Task: estimate the r²SCAN with HSE06 band edges result for a K atom occupying a Ba lattice site in barylite-1O (BaBe2Si2O7) (in the growth that favours it most) (remark: further charges may be stable).
Answer: formation energy with Fermi level at valence band top (charge 0) 1.47 eV and formation energy with Fermi level at valence band top (charge -1) 3.10 eV